First-principles data

Within PET-OMat-S (machine-learned potential), M'-yttrium orthotantalate is found to have a unit-cell volume of 151.3 Å³, a number of formula units Z of 2 and a volume per atom of 12.61 Å³.
Al2GaIr2La2 (C2/m) was studied in DFT-r2SCAN, where its unit-cell volume equals 292.0 Å³ and its number of formula units Z equals 2.
Within r²SCAN+rVV10, BiInSn2 (Pmmn) is found to have a unit-cell volume of 292.4 Å³, a number of formula units Z of 2 and a volume per atom of 36.55 Å³.
Within DFT-r2SCAN, tetragonal BiOCl (P4/nmm) is found to have a unit-cell volume (Z = 2) of 115.2 Å³.
Within DFT-HSE06, Mg2SrZn2 (I4/mmm) is found to have a unit-cell volume of 248.3 Å³, a number of atoms in the cell of 10 and a volume per atom of 24.83 Å³.
Within DFT-HSE06, Al3Ba2La4O18Ti2W (P-3) is found to have a unit-cell volume of 354.0 Å³, a number of formula units Z of 1 and a volume per atom of 11.80 Å³.
Nb2MoAu2 (I4/mmm) was studied in DFT-HSE06, where its unit-cell volume (Z = 2) equals 169.6 Å³ and its volume per atom equals 16.96 Å³.
Within r²SCAN+rVV10, KNi2P2 (P4/mmm) is found to have a unit-cell volume (5 atoms) of 88.75 Å³ and a volume per atom of 17.75 Å³.
Ag2La2N3O (Pm) was studied in SevenNet-l3i5 (machine-learned potential), where its unit-cell volume equals 124.3 Å³, its number of formula units Z equals 1 and its volume per atom equals 15.54 Å³.
N3Ta2Zr (C2/m) was studied in DFT-PBE, where its unit-cell volume equals 268.6 Å³ and its number of atoms in the cell equals 24.
WSnS4 (P-6m2) was studied in rev-vdW-DF2, where its unit-cell volume (6 atoms) equals 120.3 Å³.
Al8Ir4Sc3 (Fm-3m) was studied in DFT-r2SCAN, where its unit-cell volume equals 1882 Å³ and its number of atoms in the cell equals 120.